Within HSE06@PBE, zinc-blende CdSe (space group F-43m) (+2.4% biaxial strain in the (001) plane, other dimensions held) is found to have a computed direct gap Eg,dir of 1.207 eV. Measurements on unstrained CdSe (sphalerite, F-43m) find a band gap of 1.7 eV (300 K, direct).
Within DFT-PBE, zinc-blende boron monophosphide (at 2 GPa) is found to have a harmonic average of the effective mass of holes over crystal directions of 0.282 m_e.
Within PET-OMAD-S (machine-learned potential), GaAlSb2 (space group P-4m2) is found to have an average volume per atom of 29 Å3/atom.
Within DFT-PBEsol, 2H-LiNbS2 (space group P63/mmc) (-1% uniaxial strain along [0001]) is found to have an a-axis lattice constant of 3.335 angstrom, a cell length c of 12.72 angstrom, a density of 4.442 g/cm^3, an average nearest-neighbour interatomic distance of 2.487 angstrom, a shortest Nb–X distance (X in the first shell) of 2.476 angstrom and a longest Nb bond length in the first coordination shell of 2.476 angstrom. In experiments on unstrained LiNbS2 (P63/mmc), a = 3.331, c = 12.9 Å.
Within DD-r2SCANH with spin-orbit coupling, lead(II) selenite (PbSeO3) (space group P21/m, #11) is found to have a difference between the lowest direct and fundamental band gaps (E_dir − Eg) in DD-r2SCANH of 0.00 eV.
Within DFT-r2SCAN, NiMnO2(OH)2 (space group P21/c, #14) is found to have a largest atomic magnetic moment of 2.50 Bohr magnetons, a magnetic polarization J of 0.19 T and a ferromagnetic stabilization energy relative to the lowest competing magnetic order of -28 meV per magnetic atom.
Within r2SCAN+rVV10, KNaMg2H3F3 (space group R-3m, #166) is found to have an E_form of -1.9 eV/atom.
LaB6 (space group Pm-3m) was studied in DFT-r2SCAN, where its room-temperature resistivity equals 7 uOhm cm. Experiment gives it a resistivity of 15 μΩ cm (CaB6 type).
Within PET-OMat-S (machine-learned potential), ordered In0.5Ga0.5N (space group P-4m2, #115) is found to have a lowest optical phonon frequency at Γ (imaginary shown as negative) of 146.2 cm-1.
AsTeI (space group P3m1, #156) was studied in optB86b-vdW, where its average volume per atom equals 32 Å3/atom.
Within r2SCAN, from the optical spectrum, Li9Hg (space group P4/mmm, #123) is found to have a conduction-electron plasma energy of 5.76 eV.
cotunnite-type PbBr2 (space group Pnma) was studied in rev-vdW-DF2, where its E_form equals -0.9 eV/atom. Measurements on PbBr2 (Pnma) find a formation enthalpy of -0.9628 eV/atom (orthorhombic, 298 K).